With r2SCAN+D3(BJ), we obtain for a 2D sheet of GaSe (bilayer, one layer rotated by 180°, Se over deeper-lying Se) an interlayer binding energy of the bilayer of 0.255 J m-2.